We ran r²SCAN on the random-alloy phase of (Y0.375Ca0.625)2Ru2O7 (space group Fd-3m) and found that its mixing energy is -25.9 meV/atom, its interaction parameter is -0.608 eV per shared site, its net spin moment is 0.00 μB/atom, its density is 5.43 g/cm³ and its volume above Vegard's law is 0.0 %.
When Sr2Sn4Sb3As (space group Cm) is calculated with GGA-PBEsol, the lowest optical phonon at the zone centre (negative if imaginary) is 40.76 cm⁻¹.
When YSc2Mg8 (space group C2/m) is calculated with r²SCAN, the unscreened plasma energy of free electrons is 3.22 eV, the least unscreened plasma energy over polarisations is 2.95 eV, the lowest plasmon is 11.50 eV, the plasmonic quality −ε1/ε2 at 633 nm is 0.57, the sunlight absorbed by an opaque piece is 32 % and the daylight through a 10 nm film is 26 %.
When Ag7Au2Al2 (space group C2/m) is calculated with r²SCAN, the resistivity times mean free path along worst axis is 17.1 ×10⁻¹⁶ Ω m².
We ran r2SCAN+rVV10 on Tl2YInI6 (space group R3) and found that its nearest neighbours (Y–I) is 3.02 Å, its nearest neighbours (In–I) is 3.34 Å and its nearest neighbours (Tl–I) is 3.46 Å.
We ran r²SCAN on Pb2EuSbO6 (space group R-3) and found that its computed least direct gap is 0.48 eV and its computed band gap with spin-orbit coupling is 0.48 eV.
When K4Mg3MnF12 (space group Im-3m) is calculated with r2SCAN+U, the elastic constant (C11) is 144 GPa, the elastic constant (C12) is 42.1 GPa and the elastic constant (C44) is 41.4 GPa.
We ran r2SCAN+rVV10 on amorphous In69Sn21Zn10 oxide (remark: a learned potential made the glass) and found that its Cahill-Pohl minimum thermal conductivity at 300 K is 0.88 W/(m K), its Cahill-Pohl minimum thermal conductivity at high temperature is 0.97 W/(m K), its longitudinal speed of sound is 4.89 km/s and its transverse speed of sound is 2.40 km/s.
When Sm3NiAlS7 (space group P6_3) is calculated with r²SCAN, the elastic constant (C11) is 112 GPa, the elastic constant (C12) is 34.9 GPa, the elastic constant (C13) is 50.8 GPa, the elastic constant (C33) is 101 GPa and the elastic constant (C44) is 39.1 GPa.
We ran HSE on Y3AuNiCuAl3 (space group P-6) and found that its density of states within about 0.2 eV of the Fermi level is 0.539 states/eV per atom.
When defect chalcopyrite HgAl2Se4 (at a temperature of 600 K) is calculated with r²SCAN, the lattice thermal conductivity (a) is 0.98 W/(m K), the lattice thermal conductivity (b) is 0.98 W/(m K) and the lattice thermal conductivity (c) is 0.95 W/(m K).
When FeNi7 (space group Fm-3m) is calculated with OFR2, the net moment is 0.9 μB per atom.
When Ti5Ge3C (space group P63/mcm) is calculated with r²SCAN, the unscreened plasma energy of free electrons is 2.65 eV, the least unscreened plasma energy over polarisations is 2.24 eV, the lowest plasmon is 18.56 eV, the sunlight absorbed by an opaque piece is 48 %, the daylight through a 10 nm film is 21 % and the width of hyperbolic range is 0.00 eV.
We ran r²SCAN on Cu2SiSe3 (space group Cc) and found that its band gap's slope at 300 K (by thermal expansion) is -0.12 meV/K, its band gap's zero point shift (by thermal expansion) is -25 meV and its band gap's shift at 300 K (by thermal expansion) is -47 meV.
We ran r2SCAN+rVV10 on NbRu (101)/InTe (100) and found that its work of separation is 2.41 J/m², its shortest distance across is 2.64 Å and its contact potential is 0.06 eV.
When CaSc2HfO6 (space group R-3) is calculated with TM, the energy of formation is -3.5 eV per atom.